DFT results

Compound  Method  CO binding energy [kJ/mol]  N2 binding energy [kJ/mol]  CO2 binding energy [kJ/mol]  Largest free sphere diameter [Å]
copper bound at the gallium site in silica of chabazite topology with 3 Ge  Ours   (PBE-D4)  147  67.9  41.6  3.1